Computed values

| Formula | Symmetry | Case | Method | XPS binding energy shift [eV] | Initial-state BE shift [eV] | Final-state contribution to the core-level shift [eV] |
|---|---|---|---|---|---|---|
| Pa2Ni3ZnGe4 | P-4m2 | Pa 4f core level, reference: protactinium, in space group 139 | DFT-r2SCAN | 0.49 | 1.04 | -0.55 |
| tetragonal Sr2Ti2Sb2OF2 | I4/mmm | F 1s photoelectron line, reference: LiF, in space group 225 | DFT-r2SCAN | 4.04 | 5.75 | -1.71 |